Computed values

DFT-r2SCAN predicts that trigonal GdHoO2Se (P3m1) has a 2p orbital population per O atom (occupied states) of 4.9, a DOS-weighted average of E − E_VBM over occupied O 2p states of -3.37 eV, a 4p orbital population per Se atom (occupied states) of 4.7 and a DOS-weighted average of E − E_VBM over occupied Se 4p states of -1.80 eV.